Computed values

Q: What does r²SCAN give for SrLaON [R3m, #160]?
A: The heat capacity at 50 K and constant volume is 21.6 J/(mol K), the heat capacity at 100 K and constant volume is 52.4 J/(mol K), the heat capacity at 200 K and constant volume is 80.0 J/(mol K), the heat capacity at 298 K and constant volume is 89.6 J/(mol K), the heat capacity at 600 K and constant volume is 97.2 J/(mol K) and the heat capacity at 1000 K and constant volume is 98.8 J/(mol K).

Q: What does PBEsol+DMFT give for Zr<sub>2</sub>Nb [Cmcm, #63]?
A: The Sommerfeld coefficient γ is 10.515 mJ/(mol K²).